First-principles data

According to r2SCAN+rVV10, NiSbS3 (space group C2/m) has an energy of formation of -0.17 eV per atom.
At the r2SCAN shifted to the HSE06 gap level, arcanite (K2SO4) shows a refractive index at 589 nm (along a) of 1.56, a refractive index at 589 nm (along b) of 1.55 and a refractive index at 589 nm (along c) of 1.55. Experimentally, it has a refractive index of 1.495 (at 589 nm) and a refractive index of 1.49 (single crystal, visible light, dry salt).
According to MACE-MPA-0 (machine-learned potential), TiGe3 (space group Cmcm) has an energy of formation of -0.24 eV per atom.
According to r2SCAN+rVV10, AgZnBSe3 (space group P63/m) has a density of 5.14 g/cm³, an energy above competing phases of 216 meV/atom and a cohesive energy of 3.38 eV/atom.
According to DFT-r2SCAN, Y6Mg5Ga (space group Cmmm) has a bulk modulus of 47 GPa.
According to DFT-r2SCAN, CaAgAu2Zn2 (space group P-3m1) has a permittivity at 633 nm (ε1) of -8.1 and a permittivity at 633 nm (ε2) of 11.
According to DFT-r2SCAN, Nb5VRh2 (space group P-4m2) has a unscreened plasma energy of free electrons of 3.65 eV, a least unscreened plasma energy over polarisations of 3.44 eV, a lowest plasmon of 10.44 eV, a plasmonic quality −ε1/ε2 at 633 nm of 0.14, a sunlight absorbed by an opaque piece of 32 % and a daylight through a 10 nm film of 11 %.
At the r2SCAN+rVV10 level, Cu(NO3)2 (space group P-1) shows a highest phonon frequency of 1528 cm-1, a highest longitudinal phonon frequency at gamma of 1524 cm-1, a mean phonon frequency of 565 cm-1, a Debye temperature of the mean phonon frequency of 1083 K, a widest phonon gap of 332 cm-1 and a zero point energy of 105.0 meV/atom.